First-principles data

r2SCAN+rVV10 predicts that C32H22CuN8O4S4 (P1, triclinic) has an energy above hull of 365 meV/atom, a cohesive energy of 5.08 eV/atom and a density of 1.65 g/cm³.

r2SCAN gives scandium oxyfluoride (ScOF) (Pbca, orthorhombic) an energy above hull of 27 meV/atom, a cohesive energy of 6.63 eV/atom and a density of 3.95 g/cm³.

r2SCAN+rVV10 predicts that Au2 O7 Te2 (Pba2, orthorhombic) has an energy above hull of 117 meV/atom, a cohesive energy of 3.61 eV/atom, a density of 7.80 g/cm³ and a formation energy with spin-orbit coupling of -0.653 eV/atom.

r2SCAN+rVV10 predicts that Au1 Cs3 I2 (Immm, orthorhombic) has an energy above hull of 72 meV/atom, a cohesive energy of 2.75 eV/atom, a density of 4.44 g/cm³ and a formation energy with spin-orbit coupling of -1.206 eV/atom.

r2SCAN+rVV10 gives TlScGa2Br6 (R3) an energy above hull of 122 meV/atom, a cohesive energy of 3.28 eV/atom, a density of 4.36 g/cm³ and a formation energy with spin-orbit coupling of -1.108 eV/atom.

r2SCAN+rVV10 predicts that Br6 Cs2 Hg2 U1 (C2/m, monoclinic) has an energy above hull of 131 meV/atom, a cohesive energy of 3.07 eV/atom, a density of 5.43 g/cm³ and a formation energy with spin-orbit coupling of -1.419 eV/atom.

r2SCAN+rVV10 predicts that As1 La3 Se6 (Cmc2_1, orthorhombic) has an energy above hull of 101 meV/atom, a cohesive energy of 4.93 eV/atom and a density of 5.30 g/cm³.

r2SCAN+rVV10 gives C18H20Ag2N8 (P-1, triclinic) an energy above hull of 216 meV/atom, a cohesive energy of 4.79 eV/atom and a density of 2.01 g/cm³.

r2SCAN+rVV10 predicts that C24H31KN4O16 (P-1) has an energy above hull of 407 meV/atom, a cohesive energy of 4.57 eV/atom and a density of 1.58 g/cm³.

r2SCAN predicts that Ba1 Bi1 Cl1 O6 Se2 (Cmc2_1, orthorhombic) has an energy above hull of 0.0 meV/atom, a cohesive energy of 4.08 eV/atom, a density of 5.72 g/cm³ and a formation energy with spin-orbit coupling of -1.511 eV/atom.

r2SCAN+U+rVV10 predicts that nickel trichloride (NiCl3) (P312, trigonal) has an energy above hull of 140 meV/atom and a density of 3.26 g/cm³.

r2SCAN gives Cd1 F3 Na1 (R3c, rhombohedral) an energy above hull of 20 meV/atom, a cohesive energy of 3.61 eV/atom and a density of 4.50 g/cm³.

r2SCAN+U+rVV10 gives Fe3(SO4)2(OH)5·2H2O (P1, triclinic) an energy above hull of 0.0 meV/atom and a density of 3.04 g/cm³. Experimentally, (H3O)Fe3(SO4)2(OH)6 (hydronium jarosite, R-3m) has a density of 3.01 g/cm³.

r2SCAN predicts that PtSO4 (P42/m) has an energy above hull of 0.0 meV/atom, a cohesive energy of 4.32 eV/atom, a density of 5.87 g/cm³ and a formation energy with spin-orbit coupling of -0.981 eV/atom.

r2SCAN predicts that As1 Ir1 S1 (Pmn2_1, orthorhombic) has an energy above hull of 39 meV/atom, a cohesive energy of 4.98 eV/atom, a density of 9.79 g/cm³ and a formation energy with spin-orbit coupling of -0.657 eV/atom. Experimentally, As1 Ir1 S1 (pyrite-type derivative) has a density of 10.23 g/cm³ (298 K, X-ray density).

r2SCAN predicts that Ba3 O7 Sn2 (I4/mmm, tetragonal) has an energy above hull of 0.0 meV/atom, a cohesive energy of 5.26 eV/atom, a density of 6.81 g/cm³ and a formation energy with spin-orbit coupling of -2.548 eV/atom.

r2SCAN predicts that Ag3 F6 Fr1 (P1, triclinic) has an energy above hull of 44 meV/atom, a density of 6.30 g/cm³ and a formation energy with spin-orbit coupling of -1.613 eV/atom.

r2SCAN predicts that Li4Dy3ScS8 (R-3m) has an energy above hull of 9 meV/atom and a density of 4.29 g/cm³.

r2SCAN predicts that zircon-type terbium arsenate (remark: 4f levels left out) has an energy above hull of 0.0 meV/atom and a density of 6.23 g/cm³.

r2SCAN+rVV10 gives Cs2AgBiBr6 (Fm-3m) an energy above hull of 0.0 meV/atom, a cohesive energy of 2.92 eV/atom, a density of 4.97 g/cm³ and a formation energy with spin-orbit coupling of -1.265 eV/atom.

r2SCAN+rVV10 gives Ge1 In2 Na2 Se6 (Cc, monoclinic) an energy above hull of 0.0 meV/atom, a cohesive energy of 3.35 eV/atom and a density of 4.37 g/cm³. Measurements on it find a density of 4.38 g/cm³ (monoclinic, calculated from X-ray cell).

r2SCAN+rVV10 gives Br6 La1 Rb2 Tl1 (P2_1/c, monoclinic) an energy above hull of 55 meV/atom, a cohesive energy of 3.61 eV/atom, a density of 4.30 g/cm³ and a formation energy with spin-orbit coupling of -1.873 eV/atom.

r2SCAN+rVV10 predicts that C16H15NO3 (P-1, triclinic) has an energy above hull of 255 meV/atom, a cohesive energy of 5.02 eV/atom and a density of 1.54 g/cm³.

r2SCAN+rVV10 gives Br2 Cl1 Cu2 Rb1 (Cmcm, orthorhombic) an energy above hull of 28 meV/atom, a cohesive energy of 3.21 eV/atom and a density of 4.33 g/cm³.

r2SCAN+rVV10 gives Rb2PdI3F (Amm2) an energy above hull of 50 meV/atom, a cohesive energy of 3.01 eV/atom, a density of 4.66 g/cm³ and a formation energy with spin-orbit coupling of -1.379 eV/atom.

r2SCAN+rVV10 gives Cs1 I4 Rb1 Sn1 (I4mm, tetragonal) an energy above hull of 49 meV/atom, a cohesive energy of 2.76 eV/atom, a density of 4.03 g/cm³ and a formation energy with spin-orbit coupling of -1.188 eV/atom.

r2SCAN predicts that Be1 Mg1 O4 Zn2 (I-42m, tetragonal) has an energy above hull of 76 meV/atom, a cohesive energy of 4.71 eV/atom and a density of 4.58 g/cm³.

r2SCAN+rVV10 gives Br6 Pa1 Sc1 (C2/m, monoclinic) an energy above hull of 71 meV/atom, a cohesive energy of 4.22 eV/atom, a density of 4.88 g/cm³ and a formation energy with spin-orbit coupling of -1.715 eV/atom.

r2SCAN+rVV10 gives C16H16Np (P21/c) an energy above hull of 167 meV/atom, a cohesive energy of 5.05 eV/atom, a density of 2.41 g/cm³ and a formation energy with spin-orbit coupling of -0.030 eV/atom.

r2SCAN+U predicts that NaCu2AcF8 (I422) has an energy above hull of 35 meV/atom, a density of 5.27 g/cm³ and a formation energy with spin-orbit coupling of -2.943 eV/atom.

r2SCAN gives MgZrTeO6 (P-31c) an energy above hull of 115 meV/atom, a cohesive energy of 5.28 eV/atom, a density of 5.22 g/cm³ and a formation energy with spin-orbit coupling of -2.307 eV/atom.

r2SCAN+rVV10 gives Ce1 S4 Tl2 Y1 (P2/m, monoclinic) an energy above hull of 6 meV/atom, a cohesive energy of 4.91 eV/atom, a density of 5.90 g/cm³ and a formation energy with spin-orbit coupling of -1.660 eV/atom.